Calculated properties

compound; symmetry; method; unit-cell volume (16 atoms) [Å³]; volume per atom [Å³]
BaPtIn₂; Cmcm, #63; PET-OMat-S (machine-learned potential); 445.2; 27.83